DFT results

At the LAK level, AlCuRu2 [P4/mmm, No. 123] shows a unit cell volume (Z = 1) of 53.35 Å³.
According to LDA, fcc elemental iron (remark: not the ground state; doubtful) has a unit cell volume of 38.36 Å³ and a number of atoms in the cell of 4.